{"formula": "Pb2ZrHfO6", "sg": "Pm", "xc": "MACE-MPA-0+D3(BJ) (machine-learned potential)", "unit cell volume [Å³]": 146.5, "number of formula units Z": 1, "volume per atom [Å³]": 14.65}
{"formula": "BaSrZrNbO6", "sg": "F-43m", "xc": "PBEsol", "volume of the conventional unit cell [Å³]": 551.8, "number of formula units Z": 4}
{"formula": "Ba6ZnIn3Ge4", "sg": "C2", "xc": "r2SCAN", "cell volume (28 atoms) [Å³]": 949.0}
{"formula": "Rb3AlSb2", "sg": "Ibam", "xc": "r2SCAN+rVV10", "unit-cell volume [Å³]": 967.0, "number of atoms in the cell": 24}
{"formula": "K2LiScBr6", "sg": "I4/m", "xc": "WC", "cell volume V (Z = 2) [Å³]": 576.4}
{"formula": "ilmenite CdSnO3", "sg": "R-3", "xc": "PBE+D3(BJ)", "unit-cell volume (hexagonal axes, Z = 6) [Å³]": 402.0}
{"formula": "WNi4", "sg": "Immm", "xc": "MACE-MPA-0 (machine-learned potential)", "conventional cell volume (10 atoms) [Å³]": 118.9}
{"formula": "MgSiPAs", "sg": "Cc", "xc": "r2SCAN+D4", "volume of the unit cell [Å³]": 349.6, "number of atoms in the cell": 16}
{"formula": "NaCaHgBi", "sg": "F-43m", "xc": "r2SCAN+rVV10", "volume of the unit cell [Å³]": 438.7, "number of formula units Z": 4}
{"formula": "NaTl2TaO4", "sg": "Cm", "xc": "SevenNet-l3i5 (machine-learned potential)", "unit cell volume (Z = 2) [Å³]": 325.1}
{"formula": "Ni", "sg": "Fm-3m", "xc": "SCAN", "volume of the unit cell (4 atoms) [Å³]": 41.35}
{"formula": "Sr2RuSnO6", "sg": "I4/m", "xc": "PBE", "remark": "not the ground state", "volume of the conventional unit cell (Z = 2) [Å³]": 264.0, "volume per atom [Å³]": 13.20}
{"formula": "GaB3N2As2", "sg": "Pmm2", "xc": "rVV10", "unit cell volume (8 atoms) [Å³]": 117.5}
{"formula": "InGaAlP3", "sg": "Cmc21", "xc": "r2SCAN+D3(BJ)", "cell volume (24 atoms) [Å³]": 521.9}
{"formula": "LaZrAg2Sb2", "sg": "P-3m1", "xc": "r2SCAN+SOC", "unit-cell volume (6 atoms) [Å³]": 143.5}
{"formula": "BaSrTi2O6", "sg": "P4/mmm", "xc": "PBEsol", "conventional cell volume [Å³]": 122.4, "number of atoms in the cell": 10}